Crystal	Symmetry	System	Theory	Result
Co2MgSbO6	#146	calculated at 600 K	r2SCAN+U	ω at 50% κ_ph accumulation 76 cm-1; ω at 90% κ_ph accumulation 163 cm-1
C8H12ClN3O3S	#4	-	r2SCAN+rVV10 shifted to the HSE06 gap	n (λ = 589 nm, E at 11° to c) 1.76; index of refraction for b-polarized light (589 nm) 1.77; n (λ = 589 nm, E at 14° to a) 1.79